Ga2AsP (100) [zincblende (110)]/ScF3 (110) heterointerface | r²SCAN+rVV10 with HSE06 band edges | valence band discontinuity ΔE_v (positive if higher in the film) 5.83 eV | conduction band discontinuity ΔE_c (positive if higher in the film) -1.21 eV
F-43m ZnTe(110) on F-43m CdS(110) | HSE06 hybrid DFT | valence band discontinuity ΔE_v (positive if higher in the film) 1.36 eV
I4/mmm CaO2(001) on Fm-3m PbS(100) | r²SCAN+rVV10 with HSE06 band edges | valence band discontinuity ΔE_v (positive if higher in the film) -2.31 eV
AgAlS2 (101)/ZnSiAs2 (101) heterointerface | r²SCAN+rVV10 with dielectric-dependent hybrid r²SCAN band edges (remark: this method missed its lab check) | valence band discontinuity ΔE_v (positive if higher in the film) -1.26 eV | conduction band discontinuity ΔE_c (positive if higher in the film) 0.78 eV
ZnSnAs2 (110)/CuBr (110) heterointerface | r²SCAN+rVV10 (remark: not checked against measurements) | valence band discontinuity ΔE_v (positive if higher in the film) -0.12 eV | conduction band discontinuity ΔE_c (positive if higher in the film) -0.71 eV
tetragonal PbTiO3 (100)/ZnAs2 (100) heterointerface | r²SCAN+rVV10 with HSE06 band edges | valence band discontinuity ΔE_v (positive if higher in the film) -2.01 eV | conduction band discontinuity ΔE_c (positive if higher in the film) -0.03 eV
ZnTe (110)/Si3Ge (112) [diamond structure (110)] heterointerface | r²SCAN+rVV10 with HSE06 band edges | valence band discontinuity ΔE_v (positive if higher in the film) -0.70 eV | conduction band discontinuity ΔE_c (positive if higher in the film) 0.51 eV
ZnGa2O4 (111)/ZnO (11-20) heterointerface | r²SCAN+rVV10 with HSE06 band edges | valence band discontinuity ΔE_v (positive if higher in the film) -0.258 eV | conduction band discontinuity ΔE_c (positive if higher in the film) 1.64 eV
Lu2O3 (110)/CsCl (110) heterointerface | r²SCAN+rVV10 with HSE06 band edges | valence band discontinuity ΔE_v (positive if higher in the film) 1.23 eV | conduction band discontinuity ΔE_c (positive if higher in the film) 0.354 eV
Pmc21 ScAlN2(010) [wurtzite (10-10)] on Cmce KO(110) | r²SCAN+rVV10 with HSE06 band edges | valence band discontinuity ΔE_v (positive if higher in the film) 1.57 eV | conduction band discontinuity ΔE_c (positive if higher in the film) 1.54 eV
BaS (100)/GeAsSe (001) heterointerface | r²SCAN+rVV10 with HSE06 band edges | valence band discontinuity ΔE_v (positive if higher in the film) 0.505 eV | conduction band discontinuity ΔE_c (positive if higher in the film) 1.29 eV
PtAs2 (110)/CuInS2 (101) heterointerface | r²SCAN+rVV10 with HSE06 band edges | valence band discontinuity ΔE_v (positive if higher in the film) 0.289 eV
MoO3 (100)/P (010) heterointerface | r²SCAN+rVV10 with HSE06 band edges | valence band discontinuity ΔE_v (positive if higher in the film) -3.15 eV | conduction band discontinuity ΔE_c (positive if higher in the film) -0.34 eV
I41/amd ZrSiO4(100) on I4/mmm Ba2ZnN2(110) | r²SCAN+rVV10 with HSE06 band edges | valence band discontinuity ΔE_v (positive if higher in the film) -5.07 eV | conduction band discontinuity ΔE_c (positive if higher in the film) 0.235 eV
PbS (110)/polar orthorhombic ZrO2 (110) heterointerface | r²SCAN+rVV10 with HSE06 band edges | valence band discontinuity ΔE_v (positive if higher in the film) 2.87 eV | conduction band discontinuity ΔE_c (positive if higher in the film) -2.19 eV
cubic ZrO2 (110)/SrCO3 (101) heterointerface | r²SCAN+rVV10 with HSE06 band edges | valence band discontinuity ΔE_v (positive if higher in the film) 0.90 eV | conduction band discontinuity ΔE_c (positive if higher in the film) -0.51 eV